Computed values

At the LDA level, dry ice (carbon dioxide) (remark: doubtful: it includes the strain energy of another functional's geometry) shows a formation energy of -1.4 eV/atom. According to r²SCAN, LuNiGa [Pnma, No. 62] has a plasma frequency of 3.80 eV, a rms Fermi velocity of 4.11 ×10⁵ m/s, a resistivity times mean free path of 14.8 ×10⁻¹⁶ Ω m², a lowest plasma frequency of 2.98 eV, a highest plasma frequency of 4.41 eV and a resistivity times mean free path along best axis of 11.2 ×10⁻¹⁶ Ω m². At the HSE level, Ba4Ir3O10 [P21/c] shows a sizes of the largest moments within atomic spheres (Ir) of 0.28 μB. At the r²SCAN+U level, Sr3Co2WO9 [C2/m] shows a net magnetic moment of 0.3 μB/atom. According to r²SCAN+rVV10 with HSE06 band edges, R-3m KLaTe2(11-20) on P3221 SiO2(10-11), coincidence cell 3 has a conduction offset (film less substrate) of -2.26 eV. At the GGA-PBEsol level, Ti11Mo5N15 [P4mm] shows a shear modulus of 182 GPa and a Young's modulus of 457 GPa. At the r²SCAN+U level, CeZr2F11 [Ibam, No. 72] shows an energy above hull of 10 meV/atom and a density of 4.05 g/cm³. According to r²SCAN+U, HfTi3O8 [P2/c, No. 13] has a volume of 11 Å³/atom. At the GGA-PBEsol level, CuIr7 [Fm-3m, No. 225] shows a density of 21.16 g/cm³, a mean distance to the nearest neighbour of 2.694 Å, a lattice constant a of 7.619 Å and a mean distance from the Cu site to its 12 nearest neighbours of 2.694 Å. At the r²SCAN level, RbPtAtO6 [P312] shows a computed least direct gap of 1.33 eV, a computed band gap with spin-orbit coupling of 1.08 eV and a computed least direct gap with spin-orbit coupling of 1.13 eV. According to r²SCAN, TiNiGe [P4/nmm, No. 129] has a density of states within about 0.4 eV of the Fermi level of 0.536 states/eV per atom. According to HSE, alpha-AuTi3 [Pm-3m] has a lowest optical phonon at the zone centre (negative if imaginary) of 137.8 cm⁻¹.